Ba$_3$SrNb$_2$O$_9$ (10-10) (space group P6$_3$/m), 2 Ba (out of Ba$_2$Nb$_2$) termination above 2 O, O, O, 2 Nb (out of Ba$_2$Nb$_2$) and 2 O / DFT-r2SCAN / displacement of surface barium atoms away from the middle of the slab -0.23 Å
PrRh2P2 (space group P4/nmm), (101) surface, ending in P over Rh / DFT-r2SCAN / displacement of surface phosphorus atoms away from the middle of the slab -0.32 Å
HoAgSn (space group P63mc), (10-10) surface, ending in half a plane of Ho over AgSn / DFT-r2SCAN / displacement of surface holmium atoms away from the middle of the slab -0.50 Å
EuRhGe$_3$ (100) (space group I4mm), EuRhGe$_3$ termination above EuRhGe$_3$ / DFT-r2SCAN / displacement of surface rhodium atoms away from the middle of the slab -0.09 Å / displacement of surface europium atoms away from the middle of the slab -0.15 Å
rock-salt SnSb (110), SnSb termination above SnSb / r2SCAN+rVV10 / displacement of surface tin atoms away from the middle of the slab -0.22 Å / displacement of surface antimony atoms away from the middle of the slab 0.11 Å
ZnMoN2 (space group P63mc), (10-10) surface, ending in ZnMoN2 over ZnMoN2 / DFT-r2SCAN / displacement of surface zinc atoms away from the middle of the slab 0.62 Å / displacement of surface molybdenum atoms away from the middle of the slab -0.11 Å
ZnNi(CN)$_4$ (111) (space group P4$_2$/mcm), half a plane of Ni termination above ZnCN / DFT-r2SCAN / displacement of surface nickel atoms away from the middle of the slab -0.64 Å
ordered Mg$_{0.5}$Zn$_{1.5}$Ga (100) (space group Immm), MgZn$_3$Ga$_2$ termination above MgZn$_3$Ga$_2$ / DFT-r2SCAN / displacement of surface magnesium atoms away from the middle of the slab 0.00 Å / displacement of surface zinc atoms away from the middle of the slab -0.03 Å
NiSc7Cl12 (space group R-3), (10-10) surface, ending in Cl over Cl, Cl, half a plane of Sc, ScCl, Cl, ScCl and NiSc / DFT-r2SCAN / displacement of surface chlorine atoms away from the middle of the slab -0.07 Å
BiNiO3 (space group P-1), (112) surface, ending in O over O and 2 O / r2SCAN+U / displacement of surface oxygen atoms away from the middle of the slab -0.31 Å
kyawthuite (BiSbO4) (space group C2/c), (11-1) surface, ending in O over Bi and O / DFT-r2SCAN / displacement of surface oxygen atoms away from the middle of the slab -0.06 Å
VOs (111) (space group Pm-3m), half a plane of Os termination above V / DFT-r2SCAN / displacement of surface osmium atoms away from the middle of the slab -0.38 Å